formula  symmetry  theory  conventional cell volume [Å³]  number of formula units Z  volume per atom [Å³]
Cd5Zn3Te8  Cm  PBE+D3  1047  2  32.71